{"compound": "amorphous Si88B6Sr6 oxide", "method": "r2SCAN", "remark": "a learned potential made the glass", "static dielectric constant": 4.407}
{"compound": "WRh2O6(110)", "space_group": "P4_2/mnm", "system": "outermost layer 3 O, subsurface Rh4W2O6", "method": "r2SCAN", "surface energy per unit area [J/m²]": 1.32}
{"compound": "Ni8MnMg3", "space_group": "R3m", "method": "r2SCAN", "normalized volume derivative of the magnetic moment, (V/M)(dM/dV)": 0.76, "B [GPa]": 142}
{"compound": "In3Pt2Sc3", "space_group": "Cmcm", "method": "r2SCAN", "cell volume per atom [Å^3/atom]": 20.9}
{"compound": "YZrBi", "space_group": "P4/nmm", "method": "r2SCAN+rVV10", "average Y Bader charge [e]": 1.45, "average Zr Bader charge [e]": 0.50, "average Bi Bader charge [e]": -1.95}
{"compound": "GdCs3Sb2O6", "space_group": "P-3m1", "system": "T = 600 K", "method": "r2SCAN", "median mean free path (MFP) of heat-conducting phonons [nm]": 15, "median heat-carrier speed [km s⁻¹]": 2.1, "median phonon scattering time for heat-carrying modes [ps]": 7.8}
{"compound": "10H-zinc sulfide", "space_group": "P6_3mc", "method": "r2SCAN", "softest optical mode frequency at q = 0 (negative if unstable) [cm⁻¹]": 27.91, "average electronic part of the relative permittivity": 5.422, "orientationally averaged refractive index in the long-wavelength limit": 2.329, "birefringence (ne − no)": 0.004, "observed": "ZnS (phase not stated): electronic permittivity 5, refractive index 2.356 (Ag-activated); ZnS (wurtzite, P63mc): size of the birefringence 0.02"}
{"compound": "Tl2PbGeCl6", "space_group": "C2/m", "method": "r2SCAN+rVV10", "effective hole mass along a direction tilted 4° from the c axis [m₀]": 0.24, "hole effective mass at 4° from the a* axis [m₀]": 0.29, "hole effective mass along b [m₀]": 0.34}